Simulation summary

Calculations on LaIr3B2 (lanthanum iridium boride) (P6/mmm, No. 191) with PBEsol yield a unit cell volume (6 atoms) of 81.93 Å³ and a volume per atom of 13.65 Å³.
With PET-OMat-S (machine-learned potential), we obtain for Rb3K2CuAs2 (rubidium potassium copper arsenide) (R-3m, No. 166) a cell volume (hexagonal axes, Z = 3) of 817.9 Å³.
Calculations on Pt3NiSi4 (platinum nickel silicide) (Pmc21, No. 26) with MACE-MPA-0 (machine-learned potential) yield a unit cell volume (16 atoms) of 232.2 Å³ and a volume per atom of 14.51 Å³.
Calculations on intermetallic AgHg12 (Im-3, No. 204) with r2SCAN yield a unit cell volume of 654.4 Å³, a number of atoms in the cell of 26 and a volume per atom of 25.17 Å³.
Calculations on zirconium tetrabromide (P2/c, No. 13) with r2SCAN+D3(BJ) yield a unit cell volume of 325.0 Å³ and a number of atoms in the cell of 10.
With GFN1-xTB (tight binding), we obtain for boron phosphide (P63/mmc, No. 194) (remark: doubtful: it relaxed to a cell whose proportions differ from the given one's by over 8%) a unit cell volume (Z = 2) of 42.66 Å³.
With r2SCAN+U, we obtain for Ba2Fe2SiO7 (P21, No. 4) a unit cell volume (24 atoms) of 380.2 Å³ and a volume per atom of 15.84 Å³.
With PET-OMAD-S (machine-learned potential), we obtain for yttrium monotelluride (P63/mmc, No. 194) a cell volume V of 113.0 Å³ and a number of formula units Z of 2.